{"compound": "HfNb2O4", "space_group": "I41/amd", "method": "HSE06 hybrid DFT", "remark": "doubtful: this method may have relaxed the cell to another structure than the given one", "unit cell volume [Å³]": 308.1, "number of formula units Z": 4}
{"compound": "NiSn", "space_group": "P63/mmc, No. 194", "method": "PET-OMat-S (machine-learned potential)", "cell volume V [Å³]": 69.78, "number of formula units Z": 2}